crystal, space group, functional, states at the Fermi level per eV per atom of its element (Ho 5d), states at the Fermi level per eV per atom of its element (Sb 5s), states at the Fermi level per eV per atom of its element (Sb 5p)
cubic Ho4Sb3, "I-43d, #220", r2SCAN+rVV10, 1.32, 0.009, 0.14